- PdAsS (space group Pca21), wavelength: 633, thickness: 10: PBEsol, from the optical spectrum free-carrier plasma frequency ωp 3.64 eV
- In3NbS2 (space group P-6m2): r2SCAN, from the optical spectrum free-carrier plasma frequency ωp 6.03 eV
- Sr-Ga compound SrGa3 (space group I41/amd), wavelength: 633, thickness: 10: r2SCAN+rVV10, from the optical spectrum free-carrier plasma frequency ωp 3.98 eV
- Hf-Ta compound HfTa8 (space group I4/mmm): r2SCAN, from the optical spectrum free-carrier plasma frequency ωp 6.53 eV
- RbZr3C2O2 (space group R-3m), wavelength: 633, thickness: 10: PBEsol, from the optical spectrum free-carrier plasma frequency ωp 3.70 eV
- KBi (space group P4/mmm): r2SCAN, from the optical spectrum free-carrier plasma frequency ωp 6.49 eV
- Na-Ba-Bi compound NaBa2Bi3 (space group I4mm): r2SCAN+rVV10, from the optical spectrum free-carrier plasma frequency ωp 4.74 eV
- potassium barium bismuth oxide KBa3Bi4O12 (space group R-3m): r2SCAN, from the optical spectrum free-carrier plasma frequency ωp 3.38 eV
- Ba2Sb (space group I4/mmm): r2SCAN, from the optical spectrum free-carrier plasma frequency ωp 1.97 eV
- gold zinc antimonide Au2Zn2Sb (space group I4/mmm), wavelength: 633, thickness: 10: PBEsol, from the optical spectrum free-carrier plasma frequency ωp 6.79 eV
- potassium scandium copper phosphide KSc2Cu3P4 (space group P3m1): r2SCAN+rVV10, from the optical spectrum free-carrier plasma frequency ωp 3.27 eV
- TaNbN2Br2 (space group Pmm2): r2SCAN+rVV10, from the optical spectrum free-carrier plasma frequency ωp 3.65 eV
- SrPdAl2 (space group Cmcm): r2SCAN, from the optical spectrum free-carrier plasma frequency ωp 4.53 eV
- potassium copper phosphide KCu4P2 (space group R-3m), wavelength: 633, thickness: 10: r2SCAN+rVV10, from the optical spectrum free-carrier plasma frequency ωp 4.11 eV
- WOClF (space group Immm): r2SCAN+rVV10, from the optical spectrum free-carrier plasma frequency ωp 3.86 eV
- rhodium iridium phosphide RhIrP (space group F-43m): r2SCAN, from the optical spectrum free-carrier plasma frequency ωp 7.40 eV
- calcium magnesium boride CaMgB4 (space group P6/mmm): r2SCAN, from the optical spectrum free-carrier plasma frequency ωp 5.33 eV
- Sr-Hg-Al compound SrHg2Al2 (space group I4/mmm): r2SCAN, from the optical spectrum free-carrier plasma frequency ωp 5.73 eV
- Ba-Rh-Sn compound BaRhSn3 (space group I4mm): r2SCAN, from the optical spectrum free-carrier plasma frequency ωp 3.68 eV
- SrPo6Te2 (space group P4/nmm), wavelength: 350, thickness: 10: PBEsol, from the optical spectrum free-carrier plasma frequency ωp 7.36 eV
- Pd-Pt-Ga compound Pd2PtGa6 (space group P-3m1): r2SCAN, from the optical spectrum free-carrier plasma frequency ωp 8.01 eV
- niobium telluride Nb3Te4 (space group Pm-3m), wavelength: 633, thickness: 10: PBEsol, from the optical spectrum free-carrier plasma frequency ωp 4.85 eV
- tungsten oxydichloride (space group C2/m): r2SCAN+rVV10, from the optical spectrum free-carrier plasma frequency ωp 3.63 eV
- titanium tungsten oxide TiWO4 (space group C2/m), wavelength: 633, thickness: 200: PBEsol, from the optical spectrum free-carrier plasma frequency ωp 2.32 eV
- Ta2CSe2 (space group P-3m1): r2SCAN, from the optical spectrum free-carrier plasma frequency ωp 3.24 eV
- nickel gallium germanide NiGaGe (space group F-43m), wavelength: 300, thickness: 10: PBEsol, from the optical spectrum free-carrier plasma frequency ωp 7.21 eV
- Sr-Ca-Pt compound SrCa3Pt (space group Cmmm): r2SCAN, from the optical spectrum free-carrier plasma frequency ωp 2.36 eV
- barium silver arsenide BaAg2As2 (space group I4/mmm): r2SCAN, from the optical spectrum free-carrier plasma frequency ωp 2.50 eV
- lutetium niobium aluminum carbide LuNb2AlC2 (space group P63/mmc): r2SCAN, from the optical spectrum free-carrier plasma frequency ωp 4.13 eV
- Y-Mg-Pd compound YMgPd2 (space group Fm-3m): r2SCAN, from the optical spectrum free-carrier plasma frequency ωp 6.30 eV
- nickel aluminum germanide NiAl3Ge (space group R-3m): r2SCAN, from the optical spectrum free-carrier plasma frequency ωp 7.51 eV
- CaIn2Te3 (space group Immm): r2SCAN+rVV10, from the optical spectrum free-carrier plasma frequency ωp 3.99 eV